First-principles data

compound	symmetry	method	result
rubidium chromium neptunium sulfide Rb4CrNp3S8	R-3m	r2SCAN+rVV10	mean net atomic charge of Rb from Bader analysis 0.79 e; mean net atomic charge of Cr from Bader analysis 1.38 e; mean net atomic charge of Np from Bader analysis 1.90 e; mean net atomic charge of S from Bader analysis -1.28 e
sodium lithium thallium telluride NaLiTl2Te2	Ibam	r2SCAN+rVV10	mean net atomic charge of Na from Bader analysis 0.82 e; mean net atomic charge of Li from Bader analysis 0.88 e; mean net atomic charge of Tl from Bader analysis 0.37 e; mean net atomic charge of Te from Bader analysis -1.22 e
lithium aluminum hydride Li2AlH5	Cmcm	DFT-r2SCAN	mean net atomic charge of Li from Bader analysis 0.89 e; mean net atomic charge of Al from Bader analysis 2.38 e; mean net atomic charge of H from Bader analysis -0.83 e
Sc2AgGa	Fm-3m	DFT-r2SCAN	mean net atomic charge of Sc from Bader analysis 1.50 e; mean net atomic charge of Ag from Bader analysis -1.41 e; mean net atomic charge of Ga from Bader analysis -1.59 e